DFT results

Ag3Ga11 (Cm)
functional: r2SCAN
bare plasma frequency ωpl: 3.37 eV
vF,rms: 5.87 ×10⁵ m/s
ρλ: 27.5 ×10⁻¹⁶ Ω m²
minimum plasma frequency: 2.89 eV
plasma frequency along the direction where it is highest: 3.97 eV
ρλ along the most favorable axis: 21.0 ×10⁻¹⁶ Ω m²